Computed values

Co1 Si1 Ti2 V1 Zn1 [P4/nmm, no. 129] | DFT (r2SCAN) (remark: the magnetic order is undecided) | magnetic moment: 0.00 μB per atom
Gd3 O7 V1 [C2221, no. 20] | DFT (r2SCAN) | magnetic moment: 0.00 μB per atom
C12 Hf19 Te5 [P-62m, no. 189] | DFT (r2SCAN) | magnetic moment: 0.00 μB per atom
Al5 Mn2 Sc1 [I4/mmm, no. 139] | DFT (r2SCAN) | magnetic moment: 0.00 μB per atom